Simulation summary

monoclinic Li$_{2}$FeO$_{3}$ (C2/m, #12)
functional: r2SCAN+U
conduction-band effective mass: 2.70 m_e